Computed values

r²SCAN predicts that GdIn₃O₆ [Pcca, No. 54] has an E_f of -2.29 eV per atom.
r²SCAN predicts that Ho3PON4 [I4/mcm] has an E_f of -2.10 eV per atom.